Simulation summary

According to r2SCAN+U, Cr8PaSn7GeAs7O48 in Cmm2 (remark: the magnetic order is undecided) has a net magnetic moment μ of 0.08 μ_B/atom.
At the r²SCAN level, B2U in #191 (remark: the magnetic order is undecided) shows a net magnetic moment μ of 0.40 μ_B/atom.